vdW-DF2 run on ZnCN2 (I-42d, tetragonal) finished: cell volume (Z = 8) = 451.1 Å³
vdW-DF3-opt2 run on GaSbS4 (P2/m, monoclinic) finished: cell volume (6 atoms) = 126.4 Å³, volume per atom = 21.06 Å³
r2SCAN+rVV10 run on Ti2SnO6 (P21/c, monoclinic) finished: cell volume (18 atoms) = 194.2 Å³
PBEsol run on Cs5AuO2Se (P4/mmm) finished: cell volume (Z = 1) = 326.6 Å³